Formula; Space group; Functional; Remark; Result
NaCd4P3; R-3m, rhombohedral; r²SCAN + SOC; The undoped crystal's own electrons and holes change the coefficient by 10 μV/K or more up to 10¹⁸ per cm³ at 600 K and up to 10¹⁹ at 900 K, and the second set's often at heavier doping and lower temperature too. Those values, of which some even have their sign reversed, hang on the gap, and on giving electrons and holes the same relaxation time. r2SCAN usually makes a gap too narrow. HSE06 gives these bands a gap of 0.65 eV; "undoped electrical conductivity over relaxation time at room temperature 0.00084 ×10¹⁸ per Ω m s; undoped electrical conductivity over relaxation time at 600 K 0.091 ×10¹⁸ per Ω m s; undoped electrical conductivity over relaxation time at 900 K 0.54 ×10¹⁸ per Ω m s"
MgHgS2; R3m, rhombohedral; r²SCAN + SOC; The undoped crystal's own electrons and holes change the coefficient by 10 μV/K or more up to 10¹⁸ per cm³ at 900 K, and the second set's often at heavier doping and lower temperature too. Those values hang on the gap, and on giving electrons and holes the same relaxation time. r2SCAN usually makes a gap too narrow. HSE06 gives these bands a gap of 1.68 eV; "undoped electrical conductivity over relaxation time at 600 K 0.00013 ×10¹⁸ per Ω m s; undoped electrical conductivity over relaxation time at 900 K 0.0083 ×10¹⁸ per Ω m s"
Ca2MgSbN; P4/mmm, tetragonal; HSE06 + SOC; -; "undoped electrical conductivity over relaxation time at room temperature 0.54 ×10¹⁸ per Ω m s; undoped electrical conductivity over relaxation time at 600 K 2.0 ×10¹⁸ per Ω m s; undoped electrical conductivity over relaxation time at 900 K 3.7 ×10¹⁸ per Ω m s"
Cu2ZnSnSeS3; P1; r²SCAN + SOC; The undoped crystal's own electrons and holes change the coefficient by 10 μV/K or more up to 10¹⁹ per cm³ at 600 K and up to 10¹⁹ at 900 K, and the second set's often at heavier doping and lower temperature too. Those values, of which some even have their sign reversed, hang on the gap, and on giving electrons and holes the same relaxation time. r2SCAN usually makes a gap too narrow. HSE06 gives these bands a gap of 1.16 eV; "undoped electrical conductivity over relaxation time at room temperature 0.00095 ×10¹⁸ per Ω m s; undoped electrical conductivity over relaxation time at 600 K 0.11 ×10¹⁸ per Ω m s; undoped electrical conductivity over relaxation time at 900 K 0.65 ×10¹⁸ per Ω m s"
CdIn4As4S; R3m, rhombohedral; HSE06 + SOC; -; "undoped electrical conductivity over relaxation time at room temperature 0.00050 ×10¹⁸ per Ω m s; undoped electrical conductivity over relaxation time at 600 K 0.054 ×10¹⁸ per Ω m s; undoped electrical conductivity over relaxation time at 900 K 0.32 ×10¹⁸ per Ω m s"
ScRhSi2; Pnma, orthorhombic; HSE06 + SOC; -; "intrinsic electrical conductivity in the a direction divided by the relaxation time at room temperature 100 ×10¹⁸ per Ω m s; intrinsic electrical conductivity in the a direction divided by the relaxation time at 600 K 100 ×10¹⁸ per Ω m s; intrinsic electrical conductivity in the a direction divided by the relaxation time at 900 K 97 ×10¹⁸ per Ω m s; intrinsic b-axis conductivity per unit relaxation time (σ_b/τ) at room temperature 250 ×10¹⁸ per Ω m s; intrinsic b-axis conductivity per unit relaxation time (σ_b/τ) at T = 600 K 250 ×10¹⁸ per Ω m s; intrinsic b-axis conductivity per unit relaxation time (σ_b/τ) at T = 900 K 250 ×10¹⁸ per Ω m s"
Cd4TeSe3; R3m, rhombohedral; HSE06 + SOC; -; "undoped electrical conductivity over relaxation time at 600 K 0.0061 ×10¹⁸ per Ω m s; undoped electrical conductivity over relaxation time at 900 K 0.077 ×10¹⁸ per Ω m s"
Ge4As2Te7; R-3m, rhombohedral; r²SCAN + SOC; The undoped crystal's own electrons and holes change the coefficient by 10 μV/K or more up to 10¹⁸ per cm³ at 300 K, up to 10¹⁹ at 600 K and up to 10²⁰ at 900 K, and the second set's often at heavier doping and lower temperature too. Those values hang on the gap, and on giving electrons and holes the same relaxation time. r2SCAN can close a real gap; intrinsic electrical conductivity in the a direction divided by the relaxation time at room temperature 1.1 ×10¹⁸ per Ω m s
AgP15; P-1; HSE06 + SOC; -; "largest principal value of the undoped σ/τ tensor at 900 K 0.00048 ×10¹⁸ per Ω m s; undoped electrical conductivity over relaxation time along the second principal axis at 900 K 0.00032 ×10¹⁸ per Ω m s; undoped electrical conductivity over relaxation time along the third principal axis at 900 K 0.00018 ×10¹⁸ per Ω m s"
CaIr2B2; Fddd, orthorhombic; HSE06 + SOC; -; "intrinsic electrical conductivity in the a direction divided by the relaxation time at room temperature 80 ×10¹⁸ per Ω m s; intrinsic electrical conductivity in the a direction divided by the relaxation time at 600 K 82 ×10¹⁸ per Ω m s; intrinsic electrical conductivity in the a direction divided by the relaxation time at 900 K 85 ×10¹⁸ per Ω m s; intrinsic b-axis conductivity per unit relaxation time (σ_b/τ) at room temperature 170 ×10¹⁸ per Ω m s; intrinsic b-axis conductivity per unit relaxation time (σ_b/τ) at T = 600 K 170 ×10¹⁸ per Ω m s; intrinsic b-axis conductivity per unit relaxation time (σ_b/τ) at T = 900 K 180 ×10¹⁸ per Ω m s"
rock-salt LaAs; -; HSE06 + SOC; -; "undoped electrical conductivity over relaxation time at room temperature 8.9 ×10¹⁸ per Ω m s; undoped electrical conductivity over relaxation time at 600 K 12 ×10¹⁸ per Ω m s; undoped electrical conductivity over relaxation time at 900 K 16 ×10¹⁸ per Ω m s"
BaAu2P4; Fddd, orthorhombic; HSE06 + SOC; -; "undoped electrical conductivity over relaxation time at 600 K 0.011 ×10¹⁸ per Ω m s; undoped electrical conductivity over relaxation time at 900 K 0.21 ×10¹⁸ per Ω m s"
KTlO; C2/m, monoclinic; HSE06 + SOC; -; "largest principal value of the undoped σ/τ tensor at 900 K 0.00013 ×10¹⁸ per Ω m s; undoped electrical conductivity over relaxation time along the second principal axis at 900 K 0.00011 ×10¹⁸ per Ω m s; undoped electrical conductivity over relaxation time along the third principal axis at 900 K 9.8e-05 ×10¹⁸ per Ω m s"
IrSbS; Pca21, orthorhombic; HSE06 + SOC; -; undoped electrical conductivity over relaxation time at 900 K 0.00013 ×10¹⁸ per Ω m s
CdInSbS; R3m, rhombohedral; r²SCAN + SOC; The undoped crystal's own electrons and holes change the coefficient by 10 μV/K or more up to 10¹⁹ per cm³ at 300 K, up to 10¹⁹ at 600 K and up to 10²⁰ at 900 K, and the second set's often at heavier doping and lower temperature too. Those values hang on the gap, and on giving electrons and holes the same relaxation time. r2SCAN usually makes a gap too narrow. HSE06 gives these bands a gap of 0.04 eV; "undoped electrical conductivity over relaxation time at room temperature 1.1 ×10¹⁸ per Ω m s; undoped electrical conductivity over relaxation time at 600 K 2.7 ×10¹⁸ per Ω m s; undoped electrical conductivity over relaxation time at 900 K 4.6 ×10¹⁸ per Ω m s"
Mg4GeSi; P4/mmm, tetragonal; r²SCAN + SOC; The undoped crystal's own electrons and holes change the coefficient by 10 μV/K or more up to 10¹⁹ per cm³ at 600 K and up to 10²⁰ at 900 K, and the second set's often at heavier doping and lower temperature too. Those values hang on the gap, and on giving electrons and holes the same relaxation time. r2SCAN usually makes a gap too narrow. HSE06 gives these bands a gap of 0.39 eV; "undoped electrical conductivity over relaxation time at room temperature 0.0055 ×10¹⁸ per Ω m s; undoped electrical conductivity over relaxation time at 600 K 0.31 ×10¹⁸ per Ω m s; undoped electrical conductivity over relaxation time at 900 K 1.6 ×10¹⁸ per Ω m s"